First-principles data

## Ba2TiSnO6 (space group Fm-3m)
G0W0@r2SCAN, before the exciton results
theoretical G0W0 band gap without excitonic effects: 4.90 eV

## Rb3Ga4AsBr12 (space group I23)
G0W0@r2SCAN, before the exciton results
theoretical G0W0 band gap without excitonic effects: 5.47 eV

## GeH2·NH3·H2O (space group P21)
G0W0@r2SCAN, before the exciton results
theoretical G0W0 band gap without excitonic effects: 4.93 eV